Computed values

Compound; Space group; Theory; Result
hexagonal MgS (magnesium sulfide); No. 186; PET-OMAD-S (machine-learned potential); unit cell volume (Z = 4) 180.4 Å³
monoclinic As2SeTe2; No. 12; LDA; unit cell volume (20 atoms) 508.2 Å³